First-principles data

| Formula | Symmetry | Functional | Result |
|---|---|---|---|
| Y$_{6}$NiTe$_{2}$ | P$\bar{6}$2m | r2SCAN+rVV10 | electrons per atom (filled shells, Te 5p) 4.4; band centre from the Fermi level (filled shells, Te 5p) -4.44 eV |
| InGaTe$_{3}$ | Cc | r2SCAN+rVV10 | electrons per atom (filled shells, In 5s) 1.1; band centre from the valence band top (filled shells, In 5s) -6.20 eV; electrons per atom (filled shells, In 5p) 1.7; electrons per atom (filled shells, Ga 4s) 1.2; band centre from the valence band top (filled shells, Ga 4s) -7.17 eV; electrons per atom (filled shells, Ga 4p) 1.9 |